Calculations on CuSn₂Sb₃ (P3m1) with r2SCAN+rVV10 yield an intermediate-to-maximum principal plasma frequency ratio of 0.93, a solar-weighted absorptance of a planar surface of 32 %, a visible light transmittance of a film 200 nm thick of 0.00 %, a −ε′/ε″ (555 nm) of 0.09, a 555 nm reflectivity of 57 % and a reflectance difference between polarizations at 555 nm of 18 points. Calculations on LaPdCd (P6̄2m) with DFT (r2SCAN) yield an intermediate-to-maximum principal plasma frequency ratio of 0.73, a solar-weighted absorptance of a planar surface of 40 %, a visible light transmittance of a film 10 nm thick of 37 %, a −ε′/ε″ (633 nm) of 0.51, a 633 nm reflectivity of 62 % and a reflectance difference between polarizations at 633 nm of 1 points. Calculations on La₂YPo₃ (P3̄m1) with DFT (r2SCAN) yield an intermediate-to-maximum principal plasma frequency ratio of 0.93, a solar-weighted absorptance of a planar surface of 55 %, a visible light transmittance of a film 10 nm thick of 75 %, a −ε′/ε″ (633 nm) of 0.00, a 633 nm reflectivity of 26 % and a reflectance difference between polarizations at 633 nm of 7 points. With r2SCAN+rVV10, we obtain for Ho₃AsSeS (P6₃mc) an intermediate-to-maximum principal plasma frequency ratio of 1, a solar-weighted absorptance of a planar surface of 47 %, a visible light transmittance of a film 10 nm thick of 73 %, a −ε′/ε″ (633 nm) of 0.99, a 633 nm reflectivity of 56 % and a reflectance difference between polarizations at 633 nm of 12 points. Calculations on Y₃MnCo₈ (R3̄m) with DFT (r2SCAN) yield an intermediate-to-maximum principal plasma frequency ratio of 1, a solar-weighted absorptance of a planar surface of 37 %, a visible light transmittance of a film 10 nm thick of 22 %, a −ε′/ε″ (633 nm) of 0.27, a 633 nm reflectivity of 61 % and a reflectance difference between polarizations at 633 nm of 5 points.